DFT results

We ran r2SCAN on the (100) surface of Y4Ag3Au (P4/mmm) (ending in Ag3Au over 4 Y) and found that its WF is 4.16 eV.
When Co6Hf3Si2 (Im-3m) is calculated with r2SCAN, the orbital-resolved DOS at E_F for Hf 5d (eV⁻¹ per Hf atom) is 0.56, the orbital-resolved DOS at E_F for Co 3d (eV⁻¹ per Co atom) is 0.85 and the orbital-resolved DOS at E_F for Si 3p (eV⁻¹ per Si atom) is 0.17.
When AlSc5 (P4/mmm) is calculated with r2SCAN, the average atomic basin volume of scandium from Bader analysis is 20.4 Å^3 and the average atomic basin volume of aluminum from Bader analysis is 30.3 Å^3.
We ran r2SCAN shifted to the HSE06 gap on IrO4Sr (Cmc2_1) and found that its refractive index at 589 nm for light polarized along a is 4.89, its refractive index for 589 nm light polarised parallel to the b-axis is 3.28 and its refractive index at 589 nm for light polarized along c is 3.33.